Computed values

* BaSb₂Sn [No. 140]: r2SCAN+rVV10 cell volume V (16 atoms) 535.2 Å³
* BaNbO₆TiTl [No. 160]: r2SCAN cell volume V (hexagonal axes, 30 atoms) 403.8 Å³, volume per atom 13.46 Å³
* ZnCr2Se4 [Fd-3m]: r2SCAN+D4 cell volume V 1155 Å³, number of formula units Z 8, volume per atom 20.62 Å³
* P₆ReV₃W₂ [No. 162]: HSE06 cell volume V 160.6 Å³, number of atoms in the cell 12